Calculated properties

tetragonal ordered Nb₀.₇₅Ta₀.₂₅Mo (No. 123) by DFT-PBEsol → C33 407.0 GPa, C44 65.49 GPa, Voigt-Reuss-Hill Poisson ratio ν_VRH 0.336, longitudinal wave speed cL in a polycrystal 5.730 km/s, polycrystalline shear wave velocity 2.851 km/s, elastic-constant Debye temperature TD 375.6 K
zinc-blende indium monoarsenide (No. 216) by r2SCAN0 → C33 93.2 GPa, C44 43.0 GPa, C66 43.0 GPa; vs experiment: C44 = 39.59 GPa (single crystal, 293 K)
V2Mo3 (R-3m) by DFT-PBEsol → C33 337.4 GPa, C44 118.5 GPa, Drude plasma energy ħω_p averaged over directions 6.582 eV, bare in-plane plasma frequency ωp,ab 6.712 eV, ħω_p,c 6.315 eV, product of resistivity and electron mean free path, averaged over directions 7.419 10⁻¹⁶ Ω m²
tetragonal lead bromide fluoride (PbBrF) (No. 129) by HSE06+D3 → C33 53.9 GPa, C44 23.4 GPa, C66 33.9 GPa